Computed values

With r2SCAN meta-GGA, we obtain for a neutral Al vacancy (site 1 of 3) in monoclinic Ga₄Al₃As₆Sb (Cm) (56-atom cell, chemical potentials of the pure elements) (remark: doubtful) a defect formation energy of 3.32 eV.
Calculations on p-type conduction in tetragonal TmBi₂O₄I (P4/mmm) with r2SCAN+SOC yield a S (300 K, doping 1e+18 cm⁻³) of 611 μV/K, a S (300 K, doping 1e+19 cm⁻³) of 412 μV/K, a S (300 K, doping 1e+20 cm⁻³) of 215 μV/K and a S (300 K, doping 1e+21 cm⁻³) of 52 μV/K.